trigonal NiCaBaF6 [P-31c] / r2SCAN+U / Ba 5p orbital occupancy per atom 5.9 / VBM-referenced center of mass of the occupied Ba 5p partial DOS -9.59 eV / Ni 3d orbital occupancy per atom 8.1 / VBM-referenced center of mass of the occupied Ni 3d partial DOS -1.33 eV / F 2p orbital occupancy per atom 5.8 / VBM-referenced center of mass of the occupied F 2p partial DOS -2.37 eV
C9H11ClN2O [P-1], at 1.5 GPa / r2SCAN+D4 (remark: doubtful: the cell may not be fully relaxed) / average electron effective mass 4.83 m₀
monoclinic TlNaP2O6 [C2/c] / r2SCAN with spin–orbit coupling / r2SCAN band gap with spin-orbit coupling 4.45 eV
orthorhombic ordered ZnTe0.8S0.2 [Imm2], sulfur vacancy / r2SCAN+rVV10 with HSE06 band edges / ZPL (h⁺ capture at q = +1) 1.02 eV / reorganization energy for hole capture by the q = +1 defect 1.10 eV / mean phonon energy of the q → q + 1 hole-capture transition with q = +1 10 meV / lower bound on the Huang–Rhys factor S for hole capture in charge state +1 112.1 / classical hole capture barrier from the configuration coordinate diagram (initial charge +1) 0.00 eV
orthorhombic Cd2HgTe3 [Cmc2_1], mercury vacancy / r2SCAN+rVV10 with HSE06 band edges / N_unpaired (q = 0) 0.00 / N_unpaired (q = -1) 1 / N_unpaired (q = -2) 0.00
cubic elpasolite InKCs2Cl6 / r2SCAN+rVV10 / shear modulus 10.3 GPa / E 26.7 GPa / Poisson's ratio ν 0.30 / density 3.28 g/cm3 / modulus of hydrostatic compression 22.5 GPa / elastic anisotropy (universal index) 2.3
orthorhombic BaTeSe2 [C222] / r2SCAN+rVV10 / L* value 65 / color coordinate a* 1 / b* (CIELAB color) 3 / metric chroma C*ab 3
monoclinic NbS4 [C2/c], electron transport / r2SCAN with spin–orbit coupling (remark: The undoped crystal's own electrons and holes change the coefficient by 10 μV/K or more up to 10¹⁸ per cm³ at 900 K, and the second set's often at heavier doping and lower temperature too. Those values hang on the gap, and on giving electrons and holes the same relaxation time. r2SCAN usually makes a gap too narrow) / largest ratio of power factor to scattering time at room temperature 13 ×10¹⁰ W/(m K² s) / largest ratio of power factor to scattering time at 600 K 31 ×10¹⁰ W/(m K² s) / largest ratio of power factor to scattering time at 900 K 41 ×10¹⁰ W/(m K² s)
tetragonal BiIn [P4/mmm], at 1 GPa / r²SCAN (remark: doubtful) / ⟨vF⟩ 8.977 10⁵ m/s
Ca7LaPt2 [C2] / r²SCAN / magnetization M 0.00 Bohr magnetons per atom
Mg3Sb2 [P-3m1] / PBEsol / calculated minimum vertical gap between the valence and conduction bands 1.11 eV
orthorhombic Co3B2O6 [Pnnm], neutral boron vacancy, B-rich / r2SCAN+U / change in net magnetic moment 1 Bohr magnetons
amorphous Si84Zr16 oxynitride with 29% N / r2SCAN+rVV10 (remark: a learned potential made the glass; this method failed its lab check; its conductivities tend to be low) / κAF at room temperature 0.886 W m⁻¹ K⁻¹ / Dth at room temperature 0.465 mm²/s
fcc Pt (111) deposited on tetragonal CuAlS2 (101) / r2SCAN+rVV10 / minimum interfacial distance 2.25 Å / dipole-induced potential shift at the interface 0.582 eV
tetragonal CdGeAs2 (100) covered by tetragonal ZnSnAs2 (100), coincidence cell 3 / HSE06 (remark: not checked against measurements) / band offset VBM(ZnSnAs2) − VBM(CdGeAs2) 0.03 eV / band offset CBM(ZnSnAs2) − CBM(CdGeAs2) 0.23 eV
Mn2Ga2Se5 [P-3m1] / r2SCAN+rVV10 / electron DOS mass mde 0.17 m₀ / effective density of states in the conduction band at room temperature 1.8e+18 cm^-3 / energy of the next same-spin conduction band above the lowest conduction band 0.45 eV / hole effective mass 0.74 m₀ / mh* (DOS) 1.4 m₀ / effective valence band density of states (300 K) 4.4e+19 cm^-3
tetragonal ZrScY2O [P4/mmm] / r²SCAN / mean interband ε″ (800–2500 nm) 26
hexagonal W5N6(11-25) [P6_3/mcm] / r²SCAN / surface energy σ 2.09 J m⁻²
rhombohedral Ba2NH(10-11) [R-3m], terminated by half a plane of H over Ba / r²SCAN / E_CBM − ESS (lowest unoccupied surface state) 0.71 eV / directionally averaged tensile surface stress 0.6 N/m
cubic NbN (100) deposited on trigonal Hf2N2S (0001) / r2SCAN+rVV10 (remark: this method failed a lab check: work of separation) / interface separation energy 1.98 J m⁻²
YCuC [P42/mmc] / HSE06 / cell volume per atom 15.9 Å^3/atom
orthorhombic PdTa2Te5 [Cmcm] / r2SCAN+rVV10 / Pd-4d N(EF) per eV per Pd atom 0.063 / Ta-5d N(EF) per eV per Ta atom 0.28 / Te-5s N(EF) per eV per Te atom 0.004 / Te-5p N(EF) per eV per Te atom 0.068
monoclinic Co3CrAs4 [Pm] / r²SCAN / avg. Bader charge (Cr) 0.93 e / avg. Bader charge (Co) 0.20 e / avg. Bader charge (As) -0.38 e
orthorhombic ZrSi2C3 [Imm2], -1.2% biaxial strain in the (100) plane / HSE06 / cell volume per atom 11.8 Å^3/atom
cubic Li10B14O25Cl2 [F23] / r²SCAN / ΔEf -2.56 eV per atom
rhombohedral Li2NaSbCl6 [R3] / r²SCAN / average electron effective mass 1.50 m₀
orthorhombic TaBaS3 [Pnma] / r²SCAN / interband contribution to ε2 at 3 eV 11 / interband contribution to ε2 at 5 eV 4.4
trigonal SrPb2S3 [P-3m1] / TASK / average electron effective mass 0.33 m₀
cubic Pu2LuO4 [Fd-3m] / r²SCAN / N(EF) including spin-orbit coupling 0.28 per eV per atom
MnFe3Si8 [P4/mmm] / r²SCAN / interband contribution to ε2 at 0.5 eV 28 / interband contribution to ε2 at 0.75 eV 20 / interband contribution to ε2 at 1 eV 12 / interband contribution to ε2 at 1.25 eV 8.8 / interband contribution to ε2 at 1.5 eV 7.9 / interband contribution to ε2 at 2 eV 15
In0.61Al0.39O1.5 glass / r²SCAN (remark: a learned potential made the glass) / static relative permittivity εr 13.1
monoclinic Y15GdO24 [C2] / HSE06 / high-frequency dielectric constant ε∞ 3.52 / optical index n 1.88 / linear birefringence 0.001 / reflectivity below the band gap 0.093 / electronic polarizability 65.3 Å³ per formula unit